As₄Te₃ (#166)
functional: HSE06 hybrid DFT
calculated band gap including spin-orbit coupling: 0.00 eV

Sr₇SnTa₃₂O₈₈ (#149)
functional: HSE06 hybrid DFT
calculated band gap including spin-orbit coupling: 3.46 eV

AgGa(S₀.₆₂₅Se₀.₃₇₅)₂ (#122), random-alloy phase
functional: HSE06 hybrid DFT
calculated band gap including spin-orbit coupling: 1.84 eV
calculated band gap bowing parameter: 0.29 eV

Pt₆SnBi (#123)
functional: r2SCAN meta-GGA
calculated band gap including spin-orbit coupling: 0.00 eV

Tl₃UPu₃Te₈ (#166)
functional: r2SCAN+rVV10
calculated band gap including spin-orbit coupling: 0.00 eV

Y₄SnTe₂S (#74)
functional: HSE06 hybrid DFT
calculated band gap including spin-orbit coupling: 0.00 eV

BiPtCr₂O₈ (#65)
functional: r2SCAN+U
calculated band gap including spin-orbit coupling: 0.00 eV

BaBiAs (#12)
functional: HSE06 hybrid DFT
calculated band gap including spin-orbit coupling: 0.00 eV

LaMg₄Ir₂ (#136)
functional: r2SCAN meta-GGA
calculated band gap including spin-orbit coupling: 0.00 eV

RaYbAgSe₃ (#63)
functional: r2SCAN+rVV10
calculated band gap including spin-orbit coupling: 0.00 eV

ScAuSb₂ (#129)
functional: r2SCAN meta-GGA
calculated band gap including spin-orbit coupling: 0.00 eV

Ba2PbOsO6 (P-1)
functional: r2SCAN meta-GGA
calculated band gap including spin-orbit coupling: 0.00 eV